Computed values

Task: estimate the GFN1-xTB (tight binding) result for rhombohedral InGaN₂ (R-3m, rhombohedral) (-3% (0001) biaxial strain, out-of-plane dimension fixed).
Answer: strain energy Es 22.26 meV per atom and average in-plane stress (tensile positive) -10.07 GPa

Task: estimate the GGA-PBE result for BaMg2As2 (P-3m1) (on the lattice of BaMg2Sb2).
Answer: theoretical bandgap 0.82 eV

Task: estimate the PET-OMAD, quasi-harmonic to first order (on a structure that the potential relaxed and DFT didn't) result for tetragonal BeSi₂As₂ (I4₁/amd, tetragonal).
Answer: αL (directional avg., 300 K, ML potential) 5.8 ppm/K, average linear CTE (300–1000 K, MLIP) 7.3 ppm/K, Grüneisen γ (300 K, ML potential) 0.77, αa(300 K) from a machine-learned interatomic potential 1.0 ppm/K, linear thermal expansivity parallel to b at T = 300 K (machine-learned force field) 1.0 ppm/K and linear thermal expansion coefficient αc at 300 K calculated with a machine learning interatomic potential 15.5 ppm/K

Task: estimate the GGA-PBEsol result for trigonal TiHfCN (P3m1, trigonal).
Answer: elastic constant C13 117.8 GPa, elastic constant C33 554.0 GPa, elastic constant C44 116.4 GPa, ħω_p (directional average) 4.353 eV, in-plane Drude plasma frequency 3.619 eV and ħω_p,c 5.537 eV